DFT results

triclinic SrGe2O5 in P-1, triclinic
functional: r²SCAN
hole effective mass mh* at 9° from [001]: 2.1 m_e
hole effective mass mh* at 19° from the (100) normal: 3.4 m_e
effective mass of holes at 29° to the b-axis: 11 m_e

monoclinic RuLaO4F in C2/m, monoclinic
functional: r²SCAN
formation energy from the elements: -2.24 eV atom⁻¹